First-principles data

R-3m RbHoSe2(0001) on Fm-3m CaSe(100)
functional: r²SCAN+rVV10 with HSE06 band edges
remark: 4f levels left out
E<sub>v</sub>(RbHoSe<sub>2</sub>) - E<sub>v</sub>(CaSe): 2.59 eV
E<sub>c</sub>(RbHoSe<sub>2</sub>) - E<sub>c</sub>(CaSe): 2.31 eV